DFT results

Compound	Symmetry	Theory	Result
Mn2Ni3Si3	Im-3m, cubic	r2SCAN	volume of the unit cell (Z = 4) 379.2 Å³
YReNi4	F-43m	rMS-RPBEl	unit-cell volume 323.8 Å³; number of atoms in the cell 24
InClBr2	Cm	rVV10	cell volume (Z = 4) 482.7 Å³
theta-aluminum(III) oxide	-	r2SCAN	cell volume V (20 atoms) 187.0 Å³
Pb2NaCuS2F2	P-4m2	r2SCAN	cell volume V (Z = 1) 146.7 Å³
SiSn	Amm2	MS1	volume of the conventional unit cell 433.9 Å³; number of atoms in the cell 16; volume per atom 27.12 Å³
GeIn2Te4	C2/m	r2SCAN+rVV10	unit cell volume (Z = 2) 422.1 Å³
CeIr3Si2	Imma, orthorhombic	PBE	conventional cell volume 397.2 Å³; number of formula units Z 4